Computed values

ZrU<sub>3</sub>Sb<sub>5</sub> [P6<sub>3</sub>/mcm] | r²SCAN+rVV10 | unit cell volume (18 atoms) 468.4 Å³
GdLu7Mo11O44(SO4) [P1] | r2SCAN | unit cell volume 1331 Å³ | number of atoms in the cell 68
NbGeAs [I4mm] | optB88-vdW | unit cell volume (Z = 2) 103.4 Å³ | volume per atom 17.23 Å³
BiAg<sub>3</sub> [Pmm2] | r2SCAN | unit cell volume 83.48 Å³ | number of formula units Z 1
BePtS2 [P-4m2] | r2SCAN | unit cell volume 132.4 Å³ | number of formula units Z 2
sodium hexabromorhenate(IV) [R-3] | r²SCAN+rVV10 | unit cell volume (hexagonal axes, Z = 3) 765.7 Å³
Na<sub>9</sub>PTe<sub>3</sub> [Pm-3m] | PBEsol+D3(BJ) | unit cell volume 345.3 Å³ | number of formula units Z 1
Ge<sub>3</sub>Ir<sub>2</sub>Te<sub>3</sub> [R-3] | r2SCAN | unit cell volume (hexagonal axes, Z = 12) 2192 Å³
Mo<sub>5</sub>Y [P4/mmm] | r2SCAN | unit cell volume 104.4 Å³ | number of formula units Z 1
PTaO4 [Cmmm] | PBE | unit cell volume (Z = 2) 137.0 Å³
BaFe<sub>2</sub>P<sub>4</sub>O<sub>14</sub> [C2/c] | r²SCAN+U | unit cell volume (Z = 4) 1054 Å³ | volume per atom 12.55 Å³
Pb<sub>2</sub>GeF<sub>8</sub> [C2/m] | PBEsol | unit cell volume 341.2 Å³ | number of formula units Z 2 | volume per atom 15.51 Å³
Ga<sub>3</sub>Hf<sub>6</sub>Ge<sub>7</sub>Te<sub>2</sub> [I-4m2] | r²SCAN+rVV10 | unit cell volume 671.4 Å³ | number of atoms in the cell 36
V<sub>10</sub>TiZr [C2/m] | r2SCAN | unit cell volume (24 atoms) 344.5 Å³ | volume per atom 14.35 Å³
SnGaLa [P3m1] | r2SCAN | unit cell volume (3 atoms) 81.36 Å³
Sn<sub>4</sub>TeSe<sub>3</sub> [Pm-3m] | mBEEF | unit cell volume 225.3 Å³ | number of formula units Z 1
BiCaNa [Pnma] | r²SCAN+rVV10 | unit cell volume 361.8 Å³ | number of formula units Z 4
GaRuSr<sub>2</sub>N [P4/mmm] | optPBE-vdW | unit cell volume (5 atoms) 112.3 Å³
zirconium oxide [P2<sub>1</sub>/m] | PBE | unit cell volume 72.42 Å³ | number of formula units Z 2 | volume per atom 12.07 Å³
Pt<sub>3</sub>Mn<sub>2</sub>TiSb<sub>3</sub> [Imm2] | r²SCAN+rVV10 | unit cell volume 357.7 Å³ | number of formula units Z 2
GaInS<sub>2</sub> [P-6m2] | LDA | unit cell volume 182.7 Å³ | number of formula units Z 2 | volume per atom 22.83 Å³
BiLiCl<sub>6</sub> [R-3] | PBE | unit cell volume (hexagonal axes, Z = 3) 650.8 Å³
MgIr2Sn2 [P-3m1] | r2SCAN | unit cell volume (Z = 1) 94.00 Å³
K2Ca4Si8O21 [P-1] | r2SCAN | unit cell volume 480.9 Å³ | number of atoms in the cell 35 | volume per atom 13.74 Å³
ZnHgMg<sub>2</sub>Se<sub>4</sub> [R3m] | r²SCAN+D3(BJ) | unit cell volume (hexagonal axes) 617.6 Å³ | number of formula units Z 3
Bi3SbO4Br4 [I4mm] | LDA | unit cell volume (Z = 2) 469.5 Å³ | volume per atom 19.56 Å³
MoVNbSi [Ama2] | r²SCAN+SOC | unit cell volume (16 atoms) 234.0 Å³
Al<sub>7</sub>P<sub>2</sub>As<sub>3</sub>Sb<sub>2</sub> [Cm] | PET-OMat-S (machine-learned potential) | unit cell volume 684.2 Å³ | number of formula units Z 2
Mn<sub>6</sub>SiBC<sub>2</sub> [Amm2] | r2SCAN | unit cell volume 204.6 Å³ | number of atoms in the cell 20
cubic germanium(II) telluride [Fm-3m] | PBE+SOC | unit cell volume 218.0 Å³ | number of formula units Z 4
Ni<sub>5</sub>Lu [P6/mmm] | MACE-MPA-0 (machine-learned potential) | unit cell volume (Z = 1) 79.67 Å³ | volume per atom 13.28 Å³
Hf2Ag [I4/mmm] | r2SCAN | unit cell volume 122.7 Å³ | number of formula units Z 2